Task: estimate the r2SCAN result for the (102) surface of Pt5SiSb [P4/mmm].
Answer: vacuum work function 4.95 eV

Task: estimate the PBEsol+DMFT at 600 K with a fixed double counting result for Mg6Ni16As7 [Fm-3m].
Answer: spectral weight on magnetic ions normalised to the total at the poorer edge of the DMFT energy gap, assigned 0 if there is no gap or a broad band sets it 0.00 %

Task: estimate the r²SCAN+U+rVV10 result for monoclinic CoMn2O6 [C2/m, No. 12].
Answer: 3d orbital population per Co atom (occupied states) 6.9, centroid of the occupied Co 3d PDOS (E_VBM = 0) -3.72 eV, 3d orbital population per Mn atom (occupied states) 4.8, centroid of the occupied Mn 3d PDOS (E_VBM = 0) -3.91 eV, 2p orbital population per O atom (occupied states) 4.8 and centroid of the occupied O 2p PDOS (E_VBM = 0) -2.99 eV

Task: estimate the the Bethe-Salpeter equation (on r²SCAN's bands) result for orthorhombic perovskite CaHfO3.
Answer: BSE-calculated electron–hole binding energy of the lowest-lying spin-singlet exciton 0.582 eV, ΔEST 53.1 meV, oscillator strength f of the lowest-energy bright exciton, maximized over light polarization 4.2 per nm³, total oscillator strength of the first bright excitonic transition 1.39 per nm³, energy spacing from the lowest singlet exciton (S1) to the first nondark one 0.000 meV and energy offset ΔE of the lowest optically bright exciton from the lowest singlet state 0.000 meV

Task: estimate the r2SCAN result for monoclinic BaAl4SnTe8 [C2, No. 5].
Answer: G-modulus 13 GPa and Young modulus 32 GPa

Task: estimate the HISS result for the (100) surface of CoPt4Ni4 [I4/mmm] (15.8 Å film) (remark: doubtful: it includes the strain energy of another functional's geometry).
Answer: surface energy σ 1.66 J m⁻²

Q: What does r2SCAN give for pyrite-type RuSe2?
A: The electron Fröhlich coupling constant is 0.143, the electron polaron binding energy is 5.1 meV, the electron polaron effective mass is 0.33 m_0, the hole polaron coupling constant (Froehlich alpha) is 0.281, the hole-polaron binding energy Eb is 10 meV and the polaron mass for holes is 1.3 m_0.

Task: estimate the r²SCAN with HSE06 band edges result for a Si vacancy (VSi) in tetragonal Y4Si2O7S3 [I41/amd, No. 141] (Δμ at the growth limit of lowest defect ΔHf) (remark: further charges may be stable).
Answer: ΔHf (EF = E_VBM + Eg/2) 2.90 eV

Task: estimate the r2SCAN result for Ti2Pd3/AlGaAs2 (001).
Answer: areal energy density of the interface 0.57 J m⁻²

Q: What does HSE06 give for Pb2HgSeTe2 [Imm2]?
A: The average volume per atom is 30.7 Å3/atom.

Q: What does r²SCAN+rVV10 give for CuAu-ordered GaSb0.5As0.5 [P-4m2, No. 115]?
A: The constant-volume specific heat capacity at 298 K is 0.279 J/g·K.

Task: estimate the r2SCAN result for the orthorhombic Sr2Au(001) surface [Pnnm, No. 58] (4.5-Å-thick slab).
Answer: computed band-gap energy 0.00 eV

Task: estimate the r2SCAN result for orthorhombic RhPO4 [Imma, No. 74] (remark: without LO-TO splitting).
Answer: maximum zone-center phonon frequency (no LO-TO splitting) 1175 cm⁻¹

Q: What does r2SCAN give for La2Pt [Pnma]?
A: The perceptual lightness L* is 81, the color coordinate a* is -2, the CIELAB b* is 11 and the CIELAB chroma is 12.

Task: estimate the r2SCAN result for tetragonal BaCuGaSn2 [I4mm, No. 107] (constrained to the BaPtGaSn2 lattice).
Answer: bulk resistivity × MFP, c direction 28.68 10⁻¹⁶ Ω m²

Q: What does r²SCAN with HSE06 band edges give for Al on Ca's site in CaAl2O4 [P21/m] (in the growth that favours it most)?
A: The formation energy in the +1 charge state with the Fermi level at the valence band maximum is -1.48 eV, the formation energy in the 0 charge state with the Fermi level at the valence band maximum is 3.41 eV, the formation energy in the -1 charge state with the Fermi level at the valence band maximum is 8.76 eV, the formation energy in the -2 charge state with the Fermi level at the valence band maximum is 15.31 eV and the formation energy in the -3 charge state with the Fermi level at the valence band maximum is 22.67 eV.